DFT results

When BeAl2SiN4 in I-42m (temperature: 300, grain: 20, mass of: Be, mass: 24.3) is calculated with Boltzmann equation in r2SCAN, with Be's mass set to 24.3, the relative coherence contribution to the lattice thermal conductivity at 300 K (BTE, r2SCAN, one element's mass changed) is 0.40 %, the r2SCAN BTE 4ph share of heat-carrying phonon scattering at T = 300 K with mass substitution on one element is 3.5 %, the phonon mean free path at 50% cumulative lattice thermal conductivity at 300 K (BTE, r2SCAN, one element's mass changed) is 97.9 nm, the BTE-calculated LTC along the a axis at 300 K using r2SCAN with one element assigned a different mass is 72.40 W/(m K), the κ$_{L}$ along b at 300 K (r2SCAN, phonon BTE, modified mass for one element) is 72.40 W/(m K) and the lattice thermal conductivity along the c axis at 300 K (BTE, r2SCAN, one element's mass modified) is 74.53 W/(m K).